| compound | space group | functional | result |
|---|---|---|---|
| Ag2CdSiS4 | I-42m | DFT-r2SCAN | max. EO coefficient rij 2.71 pm/V; (n³r)_max 38.6 pm/V; maximum electro-optic figure of merit n³r/ε (ε along the field) 4.25 pm/V |
| Cs3VO(CO3)(O2)2 | Cm | DFT-r2SCAN | max. EO coefficient rij 6.47 pm/V; (n³r)_max 28.3 pm/V; maximum electro-optic figure of merit n³r/ε (ε along the field) 3.66 pm/V |
| Lu3Y13O24 | P1 | DFT-r2SCAN | max. EO coefficient rij 0.10 pm/V; (n³r)_max 0.71 pm/V; maximum electro-optic figure of merit n³r/ε (ε along the field) 0.06 pm/V |
| K5Pr4Si4O16F | I-4 | DFT-r2SCAN | max. EO coefficient rij 0.17 pm/V; (n³r)_max 0.95 pm/V; maximum electro-optic figure of merit n³r/ε (ε along the field) 0.10 pm/V |
| HgCd7Te8 | F-43m | r2SCAN and r2SCAN+rVV10 | max. EO coefficient rij 8.56 pm/V; (n³r)_max 198 pm/V; maximum electro-optic figure of merit n³r/ε (ε along the field) 16.9 pm/V; index of refraction 2.849 |
| epsilon-gallium monoselenide | - | r2SCAN and r2SCAN+rVV10 | max. EO coefficient rij 2.17 pm/V; (n³r)_max 43.9 pm/V; maximum electro-optic figure of merit n³r/ε (ε along the field) 4.22 pm/V |
| ZrCoBi | F-43m | DFT-r2SCAN | max. EO coefficient rij 0.75 pm/V; (n³r)_max 60.1 pm/V; maximum electro-optic figure of merit n³r/ε (ε along the field) 2.13 pm/V; index of refraction 4.317 |